Calculated properties

ThRu2Si2 (space group I4/mmm) | r2SCAN | wavelength of the dip in R(λ) 400 nm | reflectivity at the bottom of the spectral dip 38 %
Y3Zn8 (space group Immm) | r2SCAN | wavelength of the dip in R(λ) 460 nm | reflectivity at the bottom of the spectral dip 36 %